Simulation summary

DFT-r2SCAN run on Heusler Co2MnSn (remark: metallic, and in good metals electrons carry most of the heat) finished: PBEsol Wiedemann-Franz electronic thermal conductivity κ_el at room temperature = 90 W/mK, bulk modulus divided by modulus of rigidity = 1.88, longitudinal acoustic velocity = 5.68 km/s, v_t = 3.17 km/s, average sound velocity = 3.52 km/s, Debye temperature T_D = 444 K, minimum lattice thermal conductivity = 1.2 W/mK
DFT-r2SCAN run on GaLaSnY (space group Amm2, #38) (remark: metallic, and in good metals electrons carry most of the heat) finished: electronic thermal conductivity from the Wiedemann–Franz law at room temperature = 11 W/mK, bulk modulus divided by modulus of rigidity = 1.55, longitudinal acoustic velocity = 4.40 km/s, v_t = 2.59 km/s, average sound velocity = 2.87 km/s, Debye temperature T_D = 281 K, minimum lattice thermal conductivity = 0.58 W/mK
DFT-r2SCAN run on Pt2Sn3 (space group P6_3/mmc, #194), absolute temperature 300 K (remark: metallic, and in good metals electrons carry most of the heat; the lattice part leaves out scattering by electrons, so may be too high) finished: electronic thermal conductivity from the Wiedemann–Franz law at room temperature = 49 W/mK, lattice contribution to the thermal conductivity parallel to a = 1.6 W/mK, κ_L along b = 1.6 W/mK, lattice thermal conductivity along [001] = 1.1 W/mK
DFT-r2SCAN run on AsPd5Pt (space group P4/mmm, #123) (remark: metallic, and in good metals electrons carry most of the heat) finished: electronic thermal conductivity from the Wiedemann–Franz law at room temperature = 63 W/mK, bulk modulus divided by modulus of rigidity = 3.24, longitudinal acoustic velocity = 4.58 km/s, v_t = 2.14 km/s, average sound velocity = 2.41 km/s, Debye temperature T_D = 287 K, minimum lattice thermal conductivity = 0.79 W/mK
DFT-r2SCAN run on LuMn2Ge2 (space group I4/mmm) (remark: metallic, and in good metals electrons carry most of the heat) finished: PBEsol Wiedemann-Franz electronic thermal conductivity κ_el at room temperature = 8.1 W/mK, bulk modulus divided by modulus of rigidity = 1.56, longitudinal acoustic velocity = 4.29 km/s, v_t = 2.53 km/s, average sound velocity = 2.80 km/s, Debye temperature T_D = 323 K, minimum lattice thermal conductivity = 0.78 W/mK
DFT-r2SCAN run on Cu3Ni (space group Pm-3m, #221) (remark: metallic, and in good metals electrons carry most of the heat) finished: electronic thermal conductivity from the Wiedemann–Franz law at room temperature = 240 W/mK, bulk modulus divided by modulus of rigidity = 3.07, longitudinal acoustic velocity = 5.26 km/s, v_t = 2.51 km/s, average sound velocity = 2.82 km/s, Debye temperature T_D = 376 K, minimum lattice thermal conductivity = 1.1 W/mK
DFT-r2SCAN run on Ag2ScY3 (space group P4/mmm, #123) (remark: metallic, and in good metals electrons carry most of the heat) finished: electronic thermal conductivity from the Wiedemann–Franz law at room temperature = 13 W/mK, bulk modulus divided by modulus of rigidity = 1.92, longitudinal acoustic velocity = 4.26 km/s, v_t = 2.36 km/s, average sound velocity = 2.63 km/s, Debye temperature T_D = 264 K, minimum lattice thermal conductivity = 0.57 W/mK
DFT-r2SCAN run on VPd2 (space group Immm), at 300 K (remark: metallic, and in good metals electrons carry most of the heat; the lattice part leaves out scattering by electrons, so may be too high) finished: electronic thermal conductivity from the Wiedemann–Franz law at room temperature = 45 W/mK, lattice contribution to the thermal conductivity parallel to a = 15 W/mK, κ_L along b = 8.8 W/mK, lattice thermal conductivity along [001] = 6.7 W/mK